Calculated properties

compound, space group, functional, result
TaW₂N₃, R32, rSCAN, volume of the conventional unit cell (hexagonal axes) 185.9 Å³; number of atoms in the cell 18
CaNi₂PdZn₂, P3̄m1, MACE-MPA-0 (machine-learned potential), volume of the conventional unit cell (Z = 1) 99.23 Å³